Simulation summary

Task: estimate the r2SCAN shifted to the HSE06 gap result for Li₂AlH₅ in Cmcm.
Answer: static refractive index n(0) 1.78, high-frequency relative permittivity 3.17, n(589 nm) 1.82, Δn (long-wavelength limit) 0.046, optical birefringence at 589 nm 0.053 and νd 26

Q: What does r2SCAN+rVV10 shifted to the HSE06 gap give for Tl₃Y₂BiSe₆ in C2/m?
A: The static refractive index n(0) is 3.05, the high-frequency relative permittivity is 9.32, the n(589 nm) is 3.64, the Δn (long-wavelength limit) is 0.088, the optical birefringence at 589 nm is 0.199 and the absorption threshold for vertical transitions at α = 1 μm⁻¹ is 2.17 eV.

Task: estimate the r2SCAN shifted to the HSE06 gap result for TlBa2YO5 in Cmc21.
Answer: static refractive index n(0) 2.07, high-frequency relative permittivity 4.31, n(589 nm) 2.17, Δn (long-wavelength limit) 0.042, optical birefringence at 589 nm 0.061 and absorption threshold for vertical transitions at α = 1 μm⁻¹ 2.69 eV

Q: What does r2SCAN+rVV10 shifted to the HSE06 gap give for C₂₆H₄₂Cl₄N₄O in P1?
A: The static refractive index n(0) is 1.69, the high-frequency relative permittivity is 2.86, the n(589 nm) is 1.72, the Δn (long-wavelength limit) is 0.125, the optical birefringence at 589 nm is 0.137 and the νd is 33.